{"compound": "phosphonium bromide", "space_group": "P4/nmm", "method": "EV93", "mean electron mass [electron masses]": 0.54}
{"compound": "Tl2CrPu3O12", "space_group": "C2/m", "method": "DFT (r2SCAN)", "mean electron mass [electron masses]": 2.90}
{"compound": "KAcCoO4", "space_group": "P2_1/m", "method": "r2SCAN+U", "mean electron mass [electron masses]": 30.00}
{"compound": "ScBiSe2Cl2", "space_group": "Cm", "method": "r2SCAN+D3(BJ)-ATM", "mean electron mass [electron masses]": 0.76}
{"compound": "Ba6PtRu2O12Cl2", "space_group": "P-3m1", "method": "DFT (r2SCAN)", "mean electron mass [electron masses]": 4.20}
{"compound": "TlLuS2", "space_group": "P6_3/mmc", "method": "r2SCAN+rVV10", "mean electron mass [electron masses]": 0.44}
{"compound": "BaGa2Te4", "space_group": "I422", "method": "r2SCAN+rVV10", "mean electron mass [electron masses]": 0.25}
{"compound": "Tl2HgGeTe4", "space_group": "I-42m", "method": "r2SCAN+rVV10", "mean electron mass [electron masses]": 0.16}
{"compound": "Al4NP3", "space_group": "P3m1", "method": "DFT (r2SCAN)", "mean electron mass [electron masses]": 0.23}
{"compound": "SnC2N2Te2", "space_group": "P-1", "method": "DFT (LDA)", "mean electron mass [electron masses]": 1.36}
{"compound": "tricalcium dinitride", "space_group": "P6_3/mmc", "method": "DFT (PBEsol)", "mean electron mass [electron masses]": 0.28}
{"compound": "K3TiOF5", "space_group": "Cm", "method": "DFT (r2SCAN)", "mean electron mass [electron masses]": 42.00}